Within DFT (r2SCAN), VNiPt6 (P4/mmm) is found to have a bulk elastic modulus of 243 GPa.
tetragonal ordered Sn₀.₅Si₀.₅O₂ (I4̄, no. 82) was studied in DFT (r2SCAN), where its bulk elastic modulus equals 20 GPa.
Within r2SCAN+rVV10, C22H28Cl6O9 (R3m) is found to have a bulk elastic modulus of 15 GPa.
trigonal YTiTaO₆ (P3̄1c, no. 163) was studied in DFT (r2SCAN), where its bulk elastic modulus equals 169 GPa.
Within DFT (r2SCAN), tetragonal BaCuAuP (P4/nmm, no. 129) is found to have a bulk elastic modulus of 64 GPa.
monoclinic Ba₃AuZn (P2₁/m, no. 11) was studied in DFT (r2SCAN), where its bulk elastic modulus equals 15 GPa.
monoclinic SrLa₈Ir₅ (C2/m, no. 12) was studied in DFT (r2SCAN), where its bulk elastic modulus equals 40 GPa.
Within DFT (r2SCAN), monoclinic PbSn(PO₄)₂ (P2₁/c, no. 14) is found to have a bulk elastic modulus of 62 GPa.
rhombohedral ZnAlSbTe (R3m, no. 160) was studied in DFT (r2SCAN), where its bulk elastic modulus equals 52 GPa.
Within EAM (force field), triclinic Co₂Cu₂Ni (P1̄, no. 2) (P-1 order with 61% unlike pairs) is found to have a bulk elastic modulus of 155 GPa.
monoclinic C₆H₈O₂N₃Cl (P2₁/c, no. 14) was studied in r2SCAN+D4, where its bulk elastic modulus equals 13 GPa.
monoclinic Ca₃Cu₄Si₂ (C2/m, no. 12) was studied in DFT (r2SCAN), where its bulk elastic modulus equals 59 GPa.
Within r2SCAN+D3, orthorhombic Mg₁₀Si₃O₁₄(OH)₄ (Pnn2, no. 34) is found to have a bulk elastic modulus of 156 GPa. In experiments on Mg10Si3O14(OH)4 (superhydrous phase B, Pnnm), the bulk modulus is 132.2 GPa (300 K, Birch-Murnaghan fit, pressure derivative fixed at 5.8, in situ X-ray diffraction).
Au2GeO3 (Cc) was studied in DFT (PBEsol), where its bulk elastic modulus equals 81 GPa.
Within DFT (PBEsol), orthorhombic ScInGaAl (Pmmm, no. 47) is found to have a bulk elastic modulus of 79 GPa.
NbIrSi (F-43m) was studied in DFT (r2SCAN), where its bulk elastic modulus equals 219 GPa.